Simulation summary

Rh<sub>5</sub>Eu<sub>2</sub>B<sub>4</sub> in Fmmm / r²SCAN / E above hull: 0.0 meV per atom / cohesive energy: 5.83 eV per atom / electronic density of states at the Fermi level N(E<sub>F</sub>): 0.46 per eV per atom / band-structure Sommerfeld coefficient γ<sub>band</sub>: 11.9 mJ/(mol K²) / theoretical density: 9.33 g/cc
PtLaGeO in P4/nmm / r²SCAN / E above hull: 7 meV per atom / cohesive energy: 6.12 eV per atom / electronic density of states at the Fermi level N(E<sub>F</sub>): 0.29 per eV per atom / band-structure Sommerfeld coefficient γ<sub>band</sub>: 2.72 mJ/(mol K²) / theoretical density: 9.28 g/cc / formation enthalpy with spin-orbit coupling: -2.026 eV per atom
In<sub>3</sub>Ni<sub>2</sub>La<sub>3</sub> in C2/m / r²SCAN / E above hull: 23 meV per atom / cohesive energy: 4.09 eV per atom / electronic density of states at the Fermi level N(E<sub>F</sub>): 0.61 per eV per atom / band-structure Sommerfeld coefficient γ<sub>band</sub>: 11.52 mJ/(mol K²) / theoretical density: 7.30 g/cc
Sc<sub>5</sub>CO<sub>5</sub> in C2/m / r²SCAN / E above hull: 57 meV per atom / cohesive energy: 6.91 eV per atom / electronic density of states at the Fermi level N(E<sub>F</sub>): 0.18 per eV per atom / band-structure Sommerfeld coefficient γ<sub>band</sub>: 4.6 mJ/(mol K²) / theoretical density: 4.01 g/cc
Ca2FePt2 in Immm / r²SCAN / E above hull: 49 meV per atom / cohesive energy: 4.77 eV per atom / electronic density of states at the Fermi level N(E<sub>F</sub>): 0.46 per eV per atom / band-structure Sommerfeld coefficient γ<sub>band</sub>: 5.35 mJ/(mol K²) / theoretical density: 8.39 g/cc / formation enthalpy with spin-orbit coupling: -0.708 eV per atom
CuRhZrSi<sub>2</sub> in I-4m2 / r²SCAN / E above hull: 0.0 meV per atom / cohesive energy: 5.66 eV per atom / electronic density of states at the Fermi level N(E<sub>F</sub>): 0.46 per eV per atom / band-structure Sommerfeld coefficient γ<sub>band</sub>: 5.45 mJ/(mol K²) / theoretical density: 7.08 g/cc
Ti6Mn5Ga in Immm / r²SCAN / E above hull: 26 meV per atom / cohesive energy: 4.10 eV per atom / electronic density of states at the Fermi level N(E<sub>F</sub>): 0.89 per eV per atom / band-structure Sommerfeld coefficient γ<sub>band</sub>: 25.3 mJ/(mol K²) / theoretical density: 6.00 g/cc
AuMn<sub>4</sub>Zr<sub>5</sub> in P4/mmm / r²SCAN / E above hull: 121 meV per atom / cohesive energy: 4.61 eV per atom / electronic density of states at the Fermi level N(E<sub>F</sub>): 0.73 per eV per atom / band-structure Sommerfeld coefficient γ<sub>band</sub>: 17.2 mJ/(mol K²) / theoretical density: 7.57 g/cc / formation enthalpy with spin-orbit coupling: -0.138 eV per atom
bixbyite-type Yb<sub>2</sub>S<sub>3</sub> / r2SCAN+rVV10 / E above hull: 89 meV per atom / cohesive energy: 4.78 eV per atom / electronic density of states at the Fermi level N(E<sub>F</sub>): 0.36 per eV per atom / band-structure Sommerfeld coefficient γ<sub>band</sub>: 4.20 mJ/(mol K²) / theoretical density: 6.05 g/cc / formation enthalpy with spin-orbit coupling: -2.075 eV per atom; vs lab value: Yb2S3 (phase not stated): density = 6.04 g/cm³ (X-ray)
Pu2F5 in Ibam / r2SCAN+U / E above hull: 16 meV per atom / electronic density of states at the Fermi level N(E<sub>F</sub>): 1.27 per eV per atom / band-structure Sommerfeld coefficient γ<sub>band</sub>: 20.93 mJ/(mol K²) / theoretical density: 10.07 g/cc / N(E<sub>F</sub>) including spin-orbit coupling: 1.25 per eV per atom
In<sub>4</sub>Hg<sub>5</sub>Cl<sub>4</sub> in C2/m / r2SCAN+rVV10 / E above hull: 61 meV per atom / cohesive energy: 2.07 eV per atom / electronic density of states at the Fermi level N(E<sub>F</sub>): 0.15 per eV per atom / band-structure Sommerfeld coefficient γ<sub>band</sub>: 4.7 mJ/(mol K²) / theoretical density: 7.46 g/cc / formation enthalpy with spin-orbit coupling: -0.559 eV per atom
Ga<sub>2</sub>HfGe in I4/mmm / r²SCAN / E above hull: 98 meV per atom / cohesive energy: 4.28 eV per atom / electronic density of states at the Fermi level N(E<sub>F</sub>): 0.57 per eV per atom / band-structure Sommerfeld coefficient γ<sub>band</sub>: 5.36 mJ/(mol K²) / theoretical density: 9.50 g/cc / formation enthalpy with spin-orbit coupling: -0.301 eV per atom